Calculated properties

1. (11-3) CaAu2Al3 surface (C2/m): RPBE chlorine adsorption energy calculated with the RPBE functional -1.61 eV, E_ads of OH (RPBE) -1.26 eV, Cl adsorption energy minus OH adsorption energy (RPBE) -0.357 eV